crystal & space group & system & functional & remark & result & observed \\
\hline
GaCsSe$_2$ & C2/c & - & DFT (PBEsol) & - & bulk modulus 14 GPa & - \\
LaNiO3 & R-3c & - & DFT (PBEsol) & - & shear modulus 35 GPa; Young's modulus 98 GPa & - \\
TiMnCuS$_4$ & Imma & - & r2SCAN meta-GGA & - & bulk modulus 88 GPa & - \\
AlGaSrS$_4$ & P4/nbm & Si$_{\mathrm{Al}}$, in the growth that favours it most & r2SCAN with HSE06 band edges & further charges may be stable & formation energy with Fermi level at valence band top (charge +1) -2.19 eV; formation energy with Fermi level at valence band top (charge -1) 4.74 eV & - \\
antimony thiophosphate & P2$_1$/m & - & HSE06 hybrid DFT & - & computed least direct gap 2.20 eV; computed band gap with spin-orbit coupling 1.97 eV; computed least direct gap with spin-orbit coupling 2.11 eV & - \\
CeNa$_2$Sb$_2$S$_6$ & C2/m & - & r2SCAN+rVV10 & - & electron density of states mass 36 m_e; effective density of conduction states at 300 K 5.5e+21 per cm³; distance to the next conduction band 0.07 eV; hole mass 0.99 m_e; hole density of states mass 3.1 m_e; effective density of valence states at 300 K 1.4e+20 per cm³ & - \\
barium tritelluride & P$\bar{4}$2$_1$m & - & the study of doping limits (r2SCAN+rVV10, against HSE06's band edges) & - & p-type doping limit above the valence-band top -0.09 eV & - \\
In$_4$Zn$_4$La$_3$ & Immm & - & r2SCAN meta-GGA & - & field gradient Vzz (In) -3.42 ×10²¹ V/m²; field gradient's asymmetry (In) 0.37; quadrupole coupling size (In) 63.8 MHz; highest NQR line (In) 10.5 MHz & - \\
2H-molybdenum disulfide & P6$_3$/mmc & Cl$_{\mathrm{S}}$-P$_{\mathrm{S}}$ & r2SCAN meta-GGA & - & transition level above valence band (0/-1) 1.13 eV & - \\
silicon diselenide & I$\bar{4}$2d & F$_{\mathrm{Se}}$ & r2SCAN+rVV10 with HSE06 band edges & - & zero phonon line (electron capture at charge +1) 1.89 eV; relaxation energy (electron capture at charge +1) 0.78 eV; mean phonon energy (electron capture at charge +1) 20 meV; lower bound on the Huang Rhys factor (electron capture at charge +1) 38.4; classical barrier to nonradiative capture (electron capture at charge +1) 0.40 eV; emission peak if radiative (electron capture at charge +1) 1.11 eV & - \\
strontium gallium tantalate & I4/m & Cr$_{\mathrm{Ta}}$ & r2SCAN with HSE06 band edges & - & zero phonon line (electron capture at charge -1) 3.04 eV; relaxation energy (electron capture at charge -1) 0.95 eV; mean phonon energy (electron capture at charge -1) 80 meV; lower bound on the Huang Rhys factor (electron capture at charge -1) 11.8; classical barrier to nonradiative capture (electron capture at charge -1) 1.15 eV; emission peak if radiative (electron capture at charge -1) 2.09 eV & - \\
(001) C$_6$H$_8$Cl$_2$CuN$_2$ surface & C2/m & terminated by 2 H, with 2 H beneath & r2SCAN+rVV10 & - & tensile surface stress averaged over directions 0.2 N/m & - \\
TiC(100)/ScAuSn(100) interface & - & - & r2SCAN+rVV10 & this method failed a lab check: work of separation & work of separation 1.46 J/m² & - \\
HfUSrS$_6$ & P$\bar{3}$1c & - & r2SCAN+rVV10 & - & mean Bader basin volume (Sr) 19.7 Å³; mean Bader basin volume (U) 17.3 Å³; mean Bader basin volume (Hf) 12.2 Å³; mean Bader basin volume (S) 31.1 Å³ & - \\
BaPoO$_3$ & P2$_1$/m & - & HSE06 hybrid DFT & - & computed least direct gap 2.35 eV; computed band gap with spin-orbit coupling 2.18 eV; computed least direct gap with spin-orbit coupling 2.19 eV & - \\
rubidium triborate & P2$_1$2$_1$2$_1$ & - & r2SCAN meta-GGA & - & nearest neighbours (B–O) 1.35 Å; nearest neighbours (Rb–O) 2.83 Å & - \\
silica & I4$_1$/amd & - & HSE06+BSE & - & binding energy of the lowest direct exciton 0.718 eV; refractive index at 589 nm with excitons 1.750 & SiO2 (quartz, P3121): refractive index = 1.544 (at 589 nm, birefringent); SiO2 (α-quartz, P3121): exciton binding energy = 0.6 eV (single crystal, approximate, absorption edge minus first exciton peak) \\
Ru$_2$ScGe$_2$ & I4/mmm & - & r2SCAN meta-GGA & - & electrons per atom (filled shells, Ge 4p) 2.9; band centre from the Fermi level (filled shells, Ge 4p) -3.68 eV & - \\
Ga$_2$Si$_2$O$_7$ & P$\bar{1}$ & - & r2SCAN meta-GGA & - & formation energy -2.56 eV per atom & - \\
Mo$_2$PuNaO$_8$ & I$\bar{4}$ & - & r2SCAN+U & - & electrons per atom (filled shells, Pu 6d) 1.1; band centre from the valence band top (filled shells, Pu 6d) -5.35 eV; electrons per atom (filled shells, Pu 5f) 5.1; band centre from the valence band top (filled shells, Pu 5f) -0.73 eV; electrons per atom (filled shells, Mo 4d) 3.4; band centre from the valence band top (filled shells, Mo 4d) -6.04 eV & - \\
BiGeF$_7$ & P2$_1$ & - & r2SCAN meta-GGA & signs depend on the cell's orientation & piezoelectric strain coefficient (d34) -4.0 pC/N; piezoelectric strain coefficient (d36) -2.6 pC/N & - \\
IrHf$_3$Zr$_2$ & R$\bar{3}$m & - & r2SCAN meta-GGA & - & lowest optical phonon at the zone centre (negative if imaginary) 52.00 cm⁻¹ & - \\
Sc$_5$O$_5$N & C2/m & - & r2SCAN meta-GGA & - & plasma frequency 4.23 eV; rms Fermi velocity 5.58 ×10⁵ m/s; resistivity times mean free path 15.9 ×10⁻¹⁶ Ω m²; lowest plasma frequency 3.53 eV; highest plasma frequency 4.85 eV; resistivity times mean free path along best axis 12.8 ×10⁻¹⁶ Ω m² & - \\
amorphous C35B30N19Si16 at 2.620 g/cm³ & - & - & r2SCAN+rVV10 & a learned potential made the glass & electronic dielectric constant 9.17; static dielectric constant 14.1 & - \\
Sr$_3$Hf/a-Al$_2$O$_3$ interface & - & - & r2SCAN with HSE06 band edges & a learned potential made the glass; doubtful & hole barrier 4.97 eV & - \\
Mg5InAl & C2/c & - & r2SCAN meta-GGA & - & states at the Fermi level 0.35 per eV per atom & - \\
Ga$_4$ZnMgO$_8$ & F$\bar{4}$3m & - & DFT (PBEsol) & - & transverse speed of sound in a polycrystal 3.750 km/s; elastic Debye temperature 571.5 K & - \\
β-gallium(II) sulfide & P6$_3$/mmc & - & HSE06+D3 & - & lowest optical phonon at the zone centre (negative if imaginary) 24.90 cm⁻¹ & - \\
Al$_2$Co$_3$Fe & P4/mmm & - & MS-PBEl & - & density of states within about 0.4 eV of the Fermi level 0.285 states/eV per atom; spin polarisation near the Fermi level 22.67 %; largest spin moment on one atom 2.918 μB & - \\
ZrSi$_2$(021)/TmAu(110) interface & - & - & r2SCAN+rVV10 & - & work of separation 2.36 J/m²; shortest distance across 2.45 Å; contact potential 1.28 eV & - \\
MnSe$_2$O$_5$ & C2/c & - & r2SCAN+U & - & largest spin moment within a sphere 4.26 μB & - \\
PtIr$_2$Mg$_3$La$_3$ & P$\bar{6}$2m & - & r2SCAN meta-GGA & - & width of hyperbolic range 0.00 eV; mean interband ε2 from 800 to 2500 nm 48 & - \\